Simulation summary

| Formula | Symmetry | Case | Functional | Remark | Result |
|---|---|---|---|---|---|
| NbNi2Al | P4/mmm | (110) surface, 13.7 Å film | PBEsol | - | E_surf 2.19 J/m2 |
| LaMoGe3 | P6_3/mmc | - | r2SCAN | - | magnetic moment 0.00 Bohr magnetons per atom |
| In3AsSe6 | P-1 | substitutional N impurity at the Se site, on the 2i (0.29, 0.34, 0.86) site | r2SCAN+rVV10 with HSE06 band edges | further charges may be stable | (0/-) CTL above the VBM 0.28 eV; (0/-) CTL below the CBM 1.13 eV |
| Sc4Hf | Cmmm | - | r2SCAN | - | formation energy from the elements 0.11 eV per atom |
| K3OsNb2O6(BO3)2 | Pmm2 | - | r2SCAN | - | formation energy from the elements -2.40 eV per atom |
| La4CuMn3O12 | P-1 | - | r2SCAN+U | - | local magnetic moment on Cu -0.66 μB |
| Cs3Ac3PuO8 | R-3m | - | r2SCAN+U | - | E_above_hull 29 meV atom⁻¹; D_calc 6.87 g/cm³ |
| Sc2AlGe | P2_1/m | - | r2SCAN | - | Vzz(Al) -1.91 ×10²¹ V/m²; EFG asymmetry parameter η at the Al site 0.93; magnitude of e²qQ/h at the Al site 6.77 MHz; Al NQR frequency ν_NQR (highest line) 1.81 MHz; Vzz(Ge) 1.91 ×10²¹ V/m²; EFG asymmetry parameter η at the Ge site 0.14 |
| (10-11) Ni3Cu surface | P-6m2 | Ni-terminated, with Cu beneath and, on the other side, Ni-terminated, with Ni and Cu beneath | r2SCAN | - | mean surface energy γ 2.12 J/m2; isotropic part of the mean tensile surface stress 1.8 N/m |
| Sr2Au3Ga4Al | P-4m2 | - | r2SCAN | - | bulk modulus B 76 GPa |
| Cs2NaYbF6 | Fm-3m | - | HSE06+BSE | - | Eb^exc of the direct-exciton ground state 1.485 eV; refractive index at 589 nm including excitonic effects 1.590 |
| (0 1 0) Ge6SiC surface | Cm | slab thickness = 5.6 Å | HSE06 | - | theoretical energy gap 0.00 eV |
| Sr2GaSi3 | Pmm2 | - | r2SCAN | - | smallest silicon–silicon separation d_min 2.36 Å; closest Ga–Si contact distance 2.41 Å; closest Sr–Si contact distance 3.27 Å |
| CdGa2SnAs4 | I-42m | - | HSE06 + spin-orbit coupling | - | undoped electrical conductivity over relaxation time along the a axis at 300 K 9.8e-06 ×10¹⁸ per Ω m s; undoped electrical conductivity over relaxation time along the a axis at 600 K 0.0090 ×10¹⁸ per Ω m s; undoped electrical conductivity over relaxation time along the a axis at 900 K 0.11 ×10¹⁸ per Ω m s; c-axis electrical conductivity per relaxation time σ/τ of the undoped material at 300 K 7.9e-06 ×10¹⁸ per Ω m s; c-axis electrical conductivity per relaxation time σ/τ of the undoped material at 600 K 0.0076 ×10¹⁸ per Ω m s; c-axis electrical conductivity per relaxation time σ/τ of the undoped material at 900 K 0.097 ×10¹⁸ per Ω m s |
| RuCo3Ni2 | P3m1 | - | PBEsol+DMFT | - | largest persistent d-electron local moment in the paramagnet 0.871 μB; largest instantaneous d-shell magnetic moment 1.650 μB; quasi-particle mass in units of the bare band mass 2.089 |
| LiMgTlF4 | I4mm | - | rSCAN | - | conduction-band effective mass 0.58 m₀ |